r2SCAN meta-GGA run on K2UZrO6 [Fm-3m] finished: cell volume V = 588.4 Å³, number of atoms in the cell = 40
PET-OMat-S (machine-learned potential) run on MgTi4Ag2Zn [R-3m] finished: cell volume V (hexagonal axes, 24 atoms) = 420.3 Å³
r²SCAN+D4 run on Si(SO4)2 [R-3c] finished: unit-cell volume (hexagonal axes) = 743.2 Å³, number of formula units Z = 6
r2SCAN meta-GGA run on MoIr [P4/mmm] finished: cell volume V = 29.51 Å³, number of formula units Z = 1
rev-vdW-DF2 run on Bi2TeF4 [R3m] finished: conventional cell volume (hexagonal axes) = 391.4 Å³, number of atoms in the cell = 21
r²SCAN+rVV10 run on Ti2PN [Pbam] finished: unit cell volume = 302.6 Å³, number of formula units Z = 6
r²SCAN+D3(BJ) run on NbMoSi4 [C2/m] finished: unit cell volume (Z = 2) = 165.2 Å³, volume per atom = 13.77 Å³
r2SCAN meta-GGA run on enargite (Cu3AsS4) finished: unit cell volume (Z = 2) = 289.4 Å³
PET-MAD-S 1.6+D3(BJ) (machine-learned potential) run on MgZnCd2Te4 [Cm] finished: unit cell volume = 517.8 Å³, number of atoms in the cell = 16
r²SCAN+rVV10 run on Ga4SnO8 [C2/m] finished: unit-cell volume (26 atoms) = 297.7 Å³
r2SCAN meta-GGA run on NaBeH3 [P21] finished: unit cell volume (10 atoms) = 104.1 Å³
WC run on AgCd2TlS4 [I-42m] finished: unit-cell volume (Z = 2) = 404.7 Å³, volume per atom = 25.29 Å³
DFT (PBEsol) run on NbRuAl [Amm2] finished: volume of the conventional unit cell (Z = 8) = 366.6 Å³, volume per atom = 15.28 Å³
r2SCAN meta-GGA run on MnPt2Cu [I4/mmm] finished: unit cell volume (Z = 2) = 112.6 Å³, volume per atom = 14.08 Å³
r2SCAN meta-GGA run on BaScIO6 [P312] finished: conventional cell volume = 142.3 Å³, number of atoms in the cell = 9
SevenNet-0 (machine-learned potential) run on Nb3WCo2 [P4/mmm] finished: unit cell volume (6 atoms) = 93.03 Å³
r2SCAN meta-GGA run on TiGeO4 [P2/c] finished: cell volume (12 atoms) = 116.2 Å³
r²SCAN+rVV10 run on PtSnMoSe6 [P3m1] finished: cell volume V (9 atoms) = 206.6 Å³
PET-OMat-S (machine-learned potential) run on BiSbIn2S6 [Pm] finished: cell volume (10 atoms) = 260.0 Å³
r2SCAN meta-GGA run on K6PbSe4 [P63mc] finished: volume of the conventional unit cell (22 atoms) = 796.8 Å³, volume per atom = 36.22 Å³
optB86b-vdW run on Au2HgSiS3Te [Cm] (remark: doubtful: it relaxed to a cell whose proportions differ from the given one's by over 8%) finished: volume of the unit cell = 386.7 Å³, number of formula units Z = 2
DFT (PBEsol) run on Pb3Si3WO12 [R3] finished: unit cell volume (hexagonal axes) = 934.3 Å³, number of formula units Z = 3
BEEF-vdW run on A15 V3Au finished: volume of the unit cell = 116.2 Å³, number of formula units Z = 2
SevenNet-l3i5+D3(BJ) (machine-learned potential) run on YInO2S [P4mm] finished: unit cell volume = 88.45 Å³, number of atoms in the cell = 5